{"formula": "Mn3IrRhTe8", "sg": "Cm", "case": "at 4 GPa", "xc": "PBEsol+DMFT", "maximum long-time d-shell magnetic moment in the paramagnetic phase [μB]": 3.240, "max. instantaneous d moment [μB]": 3.426}